At the DFT (LDA) level, CoCrCaC₂ (space group I4̄m2, no. 119) shows a formation energy of -0.15 eV/atom.

At the DFT-PBEsol level, GaAu₂RhSc₄ (space group R3̄m, no. 166) shows a formation energy of -0.81 eV/atom.

According to DFT-r2SCAN, Sn₂VNb₃C₂ (space group P3m1, no. 156) has a formation energy of -0.45 eV/atom.

According to DFT-PBEsol, Cr₃Te₄ (space group R3̄, no. 148) has a formation energy of -0.17 eV/atom.

According to DFT-HSE06, IrYP (space group P6̄m2, no. 187) has a formation energy of -1.34 eV/atom.

At the DFT-r2SCAN level, Ru₂Ni₄CoGe₄ (space group P3m1, no. 156) (remark: doubtful: it includes the strain energy of another functional's geometry) shows a formation energy of -0.10 eV/atom.

According to DFT-r2SCAN, Ga₂PdMg₆ (space group P6̄2m, no. 189) has a formation energy of -0.29 eV/atom.

According to DFT-r2SCAN, Tl₆Sc₅ (space group Immm, no. 71) has a formation energy of -0.28 eV/atom.

According to r²SCAN+D4, Zn₃LaAs₃ (space group Pnma, no. 62) has a formation energy of -0.72 eV/atom.

At the DFT-r2SCAN level, CuNiLaSi₂ (space group P4/nmm, no. 129) shows a formation energy of -0.70 eV/atom.

According to DFT-r2SCAN, RbSnO(AsO4) (space group Pna21) has a formation energy of -1.78 eV/atom.

At the r²SCAN+rVV10 level, TiCrCuS₄ (space group P4₁22, no. 91) shows a formation energy of -1.16 eV/atom.

According to DFT-r2SCAN, SnZnKRb (space group P2₁/m, no. 11) has a formation energy of -0.24 eV/atom.

At the DFT-r2SCAN level, Al₂WV₃C₂ (space group P3m1, no. 156) shows a formation energy of -0.46 eV/atom.

At the DFT-r2SCAN level, Sc5CoPd2 (space group Pbam) shows a formation energy of -0.52 eV/atom.

According to DFT-r2SCAN, ZrCe₃Li₄Se₈ (space group R3̄m, no. 166) has a formation energy of -1.80 eV/atom.

According to r²SCAN+rVV10, alpha-NiS (space group P63/mmc) has a formation energy of -0.51 eV/atom. When it is measured, the formation enthalpy is -92.8 kJ/mol (NiAs type, 298 K).

According to MS2, ZnMnNiY (space group R3m, no. 160) (remark: doubtful: it includes the strain energy of another functional's geometry) has a formation energy of -0.13 eV/atom.

At the DFT-PBEsol level, Sc₈Te₃Se (space group Amm2, no. 38) shows a formation energy of -0.89 eV/atom.

At the r²SCAN+SOC level, GaZn₃Ca (space group I4mm, no. 107) (remark: doubtful: it includes the strain energy of another functional's geometry) shows a formation energy of -0.33 eV/atom.

At the vdW-DF-cx level, SnMgSSe (space group P6₃mc, no. 186) (remark: doubtful: it includes the strain energy of another functional's geometry) shows a formation energy of -0.86 eV/atom.

At the r²SCAN+rVV10 level, GaSr₃O (space group Pm3̄m, no. 221) shows a formation energy of -1.40 eV/atom.

According to PET-OMat-S (machine-learned potential), FeV₁₁ (space group Immm, no. 71) has a formation energy of -0.06 eV/atom.

According to r²SCAN+U, GaFeZn₆O₉ (space group P6₃/mmc, no. 194) has a formation energy of -1.74 eV/atom.